First-principles data

## Ga₂AgAsSe₂ in I4̄m2
GW (G₀W₀@r2SCAN) results
quasiparticle weight at valence top: 0.71
quasiparticle weight at conduction bottom: 0.73

## C6H12PN3S in R3m
r2SCAN+rVV10 results
energy above hull: 201 meV/atom
cohesive energy: 4.24 eV/atom
density: 1.57 g/cm³

## TiK₂I₂Br₄ in C2/m
r2SCAN+rVV10 results
electron mass (normal to the bc plane): 1.8 m_e
electron mass (along c): 3.9 m_e
electron mass (along b): 4.0 m_e

## Cd2ZnSe2S in Cmc21, Se vacancy
r2SCAN+rVV10 with HSE06 band edges results
transition level above valence band (+2/0): 0.87 eV
transition level below conduction band (+2/0): 1.16 eV